First-principles data

Q: What does r2SCAN+rVV10 give for W (110) (Im3̄m) grown on TaVO₅ (100) (Pnma) (remark: this method failed a lab check: work of separation)?
A: The work of separation W_sep is 2.03 J/m^2.

Q: What does r2SCAN+rVV10 give for Ta₂Ni (110) (I4/mcm) grown on Ni (111) (Fm3̄m)?
A: The work of separation W_sep is 5.62 J/m^2, the minimum interfacial distance is 2.48 Å and the Φ(Ta₂Ni) − Φ(Ni) is -0.980 eV.

Task: estimate the r2SCAN+rVV10 result for Ti (0001) (P6₃/mmc) grown on NdB₆ (111) (Pm3̄m).
Answer: work of separation W_sep 4.23 J/m^2, minimum interfacial distance 2.39 Å and Φ(Ti) − Φ(NdB₆) 0.59 eV

Q: What does r2SCAN+rVV10 give for Sn (101) (I4₁/amd) grown on Bi (011̄2) (R3̄m), fit 4?
A: The work of separation W_sep is 0.710 J/m^2, the minimum interfacial distance is 3.04 Å and the Φ(Sn) − Φ(Bi) is 0.373 eV.

Task: estimate the r2SCAN+rVV10 result for PrOCl (001) (P4/nmm) grown on InP (100) (F4̄3m).
Answer: work of separation W_sep 0.661 J/m^2, minimum interfacial distance 2.80 Å and interfacial dipole 0.261 eV

Q: What does r2SCAN+rVV10 give for R-3m Sb2Te2Se(0001) on P42/mnm SnO2(101)?
A: The work of separation W_sep is 0.43 J/m^2, the minimum interfacial distance is 2.85 Å and the interfacial dipole is -0.98 eV.

Q: What does r2SCAN+rVV10 give for P21/m TiS3(001) on F-43m InP(110)?
A: The work of separation W_sep is 0.29 J/m^2, the minimum interfacial distance is 3.33 Å and the interfacial dipole is -0.08 eV.

Task: estimate the r2SCAN+rVV10 result for W₂C (010) (Pbcn) grown on YNi₂ (110) (Fd3̄m).
Answer: work of separation W_sep 4.71 J/m^2, minimum interfacial distance 1.91 Å and Φ(W₂C) − Φ(YNi₂) 0.69 eV

Q: What does r2SCAN+rVV10 give for P42/mnm MgF2(100) on Fd-3m Ge(100)?
A: The work of separation W_sep is 0.39 J/m^2, the minimum interfacial distance is 2.12 Å and the interfacial dipole is 0.45 eV.

Q: What does r2SCAN+rVV10 give for TiSb₂ (101) (I4/mcm) grown on Y₂SiO₅ (201̄) (C2/c) (remark: this method failed a lab check: work of separation)?
A: The work of separation W_sep is 1.08 J/m^2.

Q: What does r2SCAN+rVV10 give for AgInSe₂ (101) (I4̄2d) grown on Bi₂Se₃O₁₀ (100) (C2/c)?
A: The work of separation W_sep is 0.34 J/m^2 and the minimum interfacial distance is 2.29 Å.

Task: estimate the r2SCAN+rVV10 result for La₂Hf₂O₇ (110) (Fd3̄m) grown on BaTe₃ (100) (P4̄2₁m).
Answer: work of separation W_sep 0.49 J/m^2, minimum interfacial distance 2.35 Å and interfacial dipole -1.39 eV